Crystal	Symmetry	Case	Method	Remark	Result	experimental value
Ti3AlGe	Pm-3m, No. 221	-	DFT-PBE	-	bulk modulus 91 GPa	-
TlIn	R-3m, No. 166	Pb_In, sublattice concentration 1/16	DFT-PBE	-	substitution energy -0.1 eV	-
CaHfMnH6	F-43m, No. 216	-	DFT-r2SCAN	-	volume 8 Å³ per atom	-
MgPdIn	F-43m, No. 216	-	DFT-r2SCAN	-	share of sunlight that a flat surface absorbs 16 %; plasmonic quality −ε1/ε2 at 633 nm 3.87; reflectance at 633 nm 89 %; transmittance of daylight through a film 10 nm thick 50 %	-
LuSF	P4/nmm, No. 129	-	DFT-r2SCAN	-	energy of formation -3.2 eV per atom	-
aluminium nitride	F-43m, No. 216	-	r2SCAN+rVV10	-	energy of formation -1.7 eV per atom	AlN (wurtzite, P63mc): formation enthalpy -318.4 kJ/mol (300 K)
NaIn3Se4	I422	-	DFT-r2SCAN	-	volume 27 Å³ per atom	-
Ag2CdI4	I-4	-	DFT-HSE06	-	calculated band gap 2.9 eV	-
WTaCuAl5	P4/mmm	-	DFT-r2SCAN	-	bulk modulus 156 GPa	-
InGeSe	R-3m, No. 166	-	r2SCAN+rVV10	-	calculated band gap 0.4 eV	-
HfSiC2	R3m	+2.4% biaxial strain in the (0001) plane, other dimensions held	DFT-PBEsol	doubtful	mean electron mass 0.49 electron masses	-
SrPd2ZnGa	I4mm, No. 107	-	DFT-r2SCAN	-	density 7.26 g/cm³; states at Fermi level 0.56 per eV per atom	-
LiAsF4	C2, No. 5	-	DFT-r2SCAN	-	energy of formation -2.5 eV per atom	-
Ga2Al3P3As2	Imm2	neutral Ga-on-As antisite, 30-atom cell	DFT-PBE	-	mean outward shift of the defect site's first shell of neighbours 0.036 Å; largest shift of a host atom 0.130 Å	-
LaMgSbAs	P4/nmm, No. 129	-	DFT-r2SCAN	-	density 5.78 g/cm³; energy above competing phases 148 meV/atom; cohesive energy 3.77 eV/atom; states at Fermi level 0.44 per eV per atom	-
IrSi2	Fm-3m, No. 225	-	DFT-PBE	-	energy above competing phases 49 meV/atom	-